Computed values

bixbyite indium oxide, point defect Be_In by PBE0 → acceptor level (0/-) above E_v 1.53 eV
CsCaI3 (cesium calcium iodide) (Cmcm, no. 63), keeping the CsPbI3 lattice by r2SCAN meta-GGA → min. optical phonon freq. at Γ (imag. as negative) 30.04 1/cm, ⟨ε_∞⟩ 3.208, n_avg (long-wavelength limit, mean over directions) 1.791
Ba4CaTe5 (I4/mmm) by BLYP (remark: doubtful: it includes the strain energy of another functional's geometry) → enthalpy of formation -1.85 eV per atom
AgMgGaSe3 (Cm, no. 8) by r²SCAN+rVV10 → m_e*[010] 0.12 m₀, electron effective mass along a direction 24° from [001] 0.18 m₀, m_e* at 24° from the (100) plane normal 0.21 m₀
NaSc(BH4)4 (Cmcm, no. 63) by HSE06 hybrid DFT → high-frequency dielectric constant ε_∞ 2.45, optical refractive index 1.57, linear birefringence 0.008, R (below E_g) 0.049, electronic dipole polarizability 16.6 Å³ per formula unit
spinel cobalt rhodite by HSE06 hybrid DFT → high-frequency dielectric constant ε_∞ 6.15, optical refractive index 2.48, linear birefringence 0.000, R (below E_g) 0.181, electronic dipole polarizability 11.7 Å³ per formula unit
MgRu2Ge (Cmcm, no. 63) by r2SCAN meta-GGA → interband ε_2 at 3 eV 9.8, interband ε_2 at 5 eV 8.1
Ta3WMo (P-1, no. 2) by r2SCAN meta-GGA → C24 -5.0 GPa, C25 6.3 GPa, C26 -11.9 GPa, C34 8.6 GPa, C35 9.7 GPa, C36 -3.0 GPa